Simulation summary

| formula | space group | system | theory | remark | result |
|---|---|---|---|---|---|
| ZnS (zinc sulfide) | No. 216 | indium hopping between interstitial positions, zinc-blende, charge state +1 | HSE | - | Em (3D) 0.33 eV |
| antimonselite (antimony selenide) | - | selenium vacancy (V_Se) diffusion, ion charge: -2, path: the easiest | r²SCAN+rVV10 on a learned potential's paths | - | migration energy barrier 0.66 eV |
| SnO2 | P42/mnm | Ta migration by the vacancy mechanism, rutile, on Sn's site, paired with a vacancy of Sn, charge -3 | HSE | - | migration barrier height along [0 0 1] 3.75 eV; highest transition-state energy among solute hops 3.35 eV |
| Ge (germanium) | - | tin hopping between interstitial positions, charge state +2 | r²SCAN | - | Em (3D) 1.29 eV |
| Si (silicon) | - | diffusion of silicon-site antimony via silicon vacancies, charge state -1 | HSE | - | Em (3D) 1.09 eV |
| LiI (lithium iodide) | - | lithium vacancy (V_Li) diffusion, rock-salt, charge state -1 | RPA+ on HSE06's orbitals | - | activation energy for one nearest-neighbor hop (4.26 Å) 0.27 eV |
| TiO2 (titanium dioxide) | - | titanium vacancy (V_Ti) diffusion, rutile, charge state -4 | HSE | not checked against measurements | activation energy for one nearest-neighbor hop (2.95 Å) 1.69 eV |
| AlN (aluminum nitride) | - | gold hopping between interstitial positions, charge state -1 | RPA+ on HSE06's orbitals | this method missed its lab check | E_mig (within the (0 0 1) plane) 0.55 eV |